Calculated properties

* PuPa<sub>3</sub>O<sub>8</sub> in Pm-3m, no. 221: DFT (r2SCAN) site-projected magnetic moment of Pa 0.50 μB, site-projected magnetic moment of Pu 4.45 μB
* Ga<sub>4</sub>Ir<sub>4</sub>Ni<sub>5</sub> in I4/m, no. 87: DFT (r2SCAN) site-projected magnetic moment of Ir 0.09 μB
* PaHgI<sub>6</sub> in C2/m, no. 12: r2SCAN+rVV10 site-projected magnetic moment of Pa 1.03 μB
* FeMnY<sub>2</sub>Cl<sub>2</sub> in P3m1, no. 156: r2SCAN+rVV10 site-projected magnetic moment of Mn 2.28 μB, site-projected magnetic moment of Fe -1.83 μB
* NpPbLi<sub>2</sub>Br<sub>8</sub> in P-1, no. 2: r2SCAN+U site-projected magnetic moment of Np 2.99 μB
* CuAgNa<sub>2</sub>Cl<sub>5</sub> in Cmc2<sub>1</sub>, no. 36: r2SCAN+U site-projected magnetic moment of Ag 0.18 μB, site-projected magnetic moment of Cu 0.39 μB
* RbPuTe2 in R-3m: r2SCAN+rVV10 site-projected magnetic moment of Pu 4.97 μB, site-projected magnetic moment of Te -0.08 μB
* AmRbSe<sub>2</sub> in R-3m, no. 166: r2SCAN+rVV10 site-projected magnetic moment of Am 6.01 μB, site-projected magnetic moment of Se -0.14 μB
* ScLa<sub>4</sub> in I4/mmm, no. 139: DFT (r2SCAN) site-projected magnetic moment of Sc 0.77 μB
* Ca<sub>3</sub>SrBa<sub>3</sub> in P6/mmm, no. 191: DFT (r2SCAN) site-projected magnetic moment of Sr -0.09 μB
* Sc4ZrCo5 in P4/mmm: DFT (r2SCAN) site-projected magnetic moment of Zr -0.32 μB
* Ni<sub>9</sub>YCa<sub>2</sub> in R-3m, no. 166: DFT (r2SCAN) site-projected magnetic moment of Ca -0.05 μB, site-projected magnetic moment of Y -0.07 μB
* PuCaCsBr<sub>6</sub> in P-31c, no. 163: r2SCAN+U site-projected magnetic moment of Pu 4.81 μB
* AgCa<sub>4</sub>O<sub>5</sub> in I4/m, no. 87: DFT (r2SCAN) site-projected magnetic moment of Ag 0.05 μB
* Al<sub>3</sub>Co<sub>8</sub>Cr<sub>4</sub>Ge in R-3m, no. 166: DFT (r2SCAN) site-projected magnetic moment of Ge -0.04 μB
* Ni<sub>14</sub>MoNb in P4/mmm, no. 123: DFT (r2SCAN) site-projected magnetic moment of Nb -0.08 μB, site-projected magnetic moment of Mo -0.05 μB
* IrAgNaCl<sub>6</sub> in P-31c, no. 163: DFT (r2SCAN) site-projected magnetic moment of Ag 0.08 μB, site-projected magnetic moment of Ir 0.44 μB, site-projected magnetic moment of Cl 0.05 μB
* NiW<sub>3</sub>P<sub>6</sub>O<sub>24</sub> in P1, no. 1: r2SCAN+U site-projected magnetic moment of Ni 1.76 μB
* FeMnP<sub>2</sub> in Pmn2<sub>1</sub>, no. 31: DFT (r2SCAN) site-projected magnetic moment of Mn 2.34 μB, site-projected magnetic moment of Fe -1.33 μB
* PuLa<sub>3</sub>O<sub>7</sub> in Cmcm, no. 63: r2SCAN+U site-projected magnetic moment of Pu 2.77 μB
* TiPaBr<sub>6</sub> in C2/m, no. 12: r2SCAN+U+rVV10 site-projected magnetic moment of Pa 1.04 μB, site-projected magnetic moment of Ti 1.56 μB
* UIn<sub>2</sub>PbCl<sub>8</sub> in P2/m, no. 10: r2SCAN+rVV10 site-projected magnetic moment of U 1.88 μB
* NpAc<sub>3</sub>K<sub>3</sub>O<sub>8</sub> in R-3m, no. 166: DFT (r2SCAN) site-projected magnetic moment of Np 2.62 μB
* CuCdSe<sub>2</sub>O<sub>6</sub> in P2<sub>1</sub>/c, no. 14: r2SCAN+U site-projected magnetic moment of Cu 0.71 μB